Simulation summary

Task: estimate the r2SCAN result for V8N [P42/mnm].
Answer: mean on site force constant (V) 183 N/m and mean on site force constant (N) 292 N/m

Q: What does r2SCAN+rVV10 give for rhombohedral Sn3TeSe8 [R-3m]?
A: The mean on site force constant (Sn) is 137 N/m, the mean on site force constant (Te) is 134 N/m and the mean on site force constant (Se) is 94 N/m.

Task: estimate the r2SCAN+U result for monoclinic V3O5 (trivanadium pentoxide) [P2/c].
Answer: mean on site force constant (V) 323 N/m and mean on site force constant (O) 208 N/m

Task: estimate the r2SCAN result for BaBPO5 [P3121].
Answer: mean on site force constant (Ba) 101 N/m, mean on site force constant (B) 479 N/m, mean on site force constant (P) 1036 N/m and mean on site force constant (O) 370 N/m

Task: estimate the r2SCAN result for orthorhombic AgScSe2 [P2_12_12_1].
Answer: mean on site force constant (Ag) 39 N/m, mean on site force constant (Sc) 94 N/m and mean on site force constant (Se) 101 N/m